Computed values

1. CuN₃Zr₂ (P6₃/mmc), (101̄0) surface plane: DFT (r2SCAN) specific surface energy 1.51 J/m^2
2. AlBe₃N₃ (R3m), (101̄4) surface plane: DFT (r2SCAN) (remark: may be polar) specific surface energy 1.69 J/m^2